rhombohedral C1 N2 O1 Sr2 (space group No. 166), T = 300 K
functional: r2SCAN
median heat-carrier MFP: 17 nm
median group speed of heat-conducting phonon modes: 2.7 km/s
median relaxation time τ of the heat carriers: 6.3 ps

Cs2Hg3Ge2S8 (space group P-1)
functional: r2SCAN+rVV10
Pugh's ratio B/G: 2.18
longitudinal wave speed cL: 2.56 km/s
vt: 1.37 km/s
Debye velocity: 1.53 km/s
Debye temperature θD: 150 K
lower limit of lattice thermal conductivity: 0.32 W m-1 K-1

orthorhombic As2 Au1 Ba1 (space group No. 63)
functional: r2SCAN+rVV10
remark: metallic, and in good metals electrons carry most of the heat
Pugh's ratio B/G: 2.49
longitudinal wave speed cL: 3.59 km/s
vt: 1.83 km/s
Debye velocity: 2.05 km/s
Debye temperature θD: 210 K
lower limit of lattice thermal conductivity: 0.48 W m-1 K-1

orthorhombic Fr1 In1 O1 (space group No. 64)
functional: r2SCAN+rVV10
mean atomic volume: 27.7 Å3/atom

tetragonal Co1 Fe1 Ti2 (space group No. 123)
functional: SevenNet-l3i5 (machine-learned potential)
shear modulus (VRH average): 43.20 GPa
Hill-averaged Young's modulus: 120.1 GPa
elastic constant C11: 260.6 GPa
elastic constant C12: 141.6 GPa
elastic constant C13: 144.7 GPa
elastic constant C33: 261.2 GPa

monoclinic Al1 In1 O3 (space group No. 12)
functional: MACE-MPA-0+D3(BJ) (machine-learned potential)
softest optical mode frequency at q = 0 (negative if unstable): 94.66 cm^-1

LiZn2ScSe4 (space group I-42m)
functional: PET-OMat-S (machine-learned potential)
softest optical mode frequency at q = 0 (negative if unstable): 67.83 cm^-1

InGa2BSb4 (space group R3m)
functional: MACE-MPA-0 (machine-learned potential)
B0: 50 GPa